Computed values

FeGa(BO3)2 (R-3, no. 148) | r2SCAN+U | critical temperature for antiferromagnetic order 3.4 K | magnetic transition temperature from mean-field theory (MFT) 8.1 K | paramagnetic Curie temperature θ_p -27 K | bandwidth of the spin-wave dispersion 1.6 meV | max. magnon speed 0.83 km/s | magnon velocity (minimum) 0.23 km/s
NaTlZn2P2 (P-3m1, no. 164) | LDA (remark: doubtful: it includes the strain energy of another functional's geometry) | formation energy -0.15 eV per atom
ScNbCo2Bi2 (Pmn21), at 600 K | r2SCAN | lattice thermal conductivity κ_L in the a direction 5.3 W m⁻¹ K⁻¹ | b-direction phonon thermal conductivity k_ph 4.6 W m⁻¹ K⁻¹ | c-axis phonon thermal conductivity k_ph 5.7 W m⁻¹ K⁻¹
trichromium dicarbide (Cr3C2) (Cmcm, no. 63) | SevenNet-l3i5 (machine-learned potential) | formation energy -0.19 eV per atom [measured: Cr3C2 (orthorhombic, Pnma): formation enthalpy -21.01 kcal/mol, or -0.1822 eV/atom]